r²SCAN+rVV10 run on Ge(110)/cubic CdS(110) junction finished: band offset VBM(Ge) − VBM(CdS) = 1.62 eV [experiment: the interface of Ge with CdS: valence band offset = 1.73 eV (Ge's edge is the higher)]
r²SCAN+rVV10 with HSE06 band edges run on I-42d AgGaTe2(110) on P42/mnm TiO2(100) finished: band offset VBM(AgGaTe2) − VBM(TiO2) = 2.94 eV, band offset CBM(AgGaTe2) − CBM(TiO2) = 0.626 eV